Simulation summary

NbN in Fm-3m; r2SCAN; cell volume V (8 atoms): 85.83 Å³; volume per atom: 10.73 Å³
ordered Mg0.25Cd0.75Se0.5Te0.5 in No. 156; PBE; cell volume V: 258.3 Å³; number of atoms in the cell: 8
AgZn3 in No. 187; r2SCAN; cell volume V: 59.96 Å³; number of formula units Z: 1
Cs2NaBi in No. 194; r2SCAN+rVV10; cell volume V (Z = 2): 371.7 Å³
Mo3GaC2 in No. 194; PBEsol; cell volume V: 145.8 Å³; number of formula units Z: 2; volume per atom: 12.15 Å³
ScTi2AsO6 in No. 146; r2SCAN; cell volume V (hexagonal axes): 358.3 Å³; number of atoms in the cell: 30; volume per atom: 11.94 Å³
Eu2Os2I in No. 194; r2SCAN+rVV10; cell volume V (Z = 2): 274.7 Å³
LiZnAsO4 in I-4; r2SCAN+rVV10; cell volume V: 176.0 Å³; number of formula units Z: 2